Crystal; Symmetry; Method; Unit cell volume [Å³]; Number of atoms in the cell
BaTm2CuO5; Pnma; DFT (r2SCAN); 473.0; 36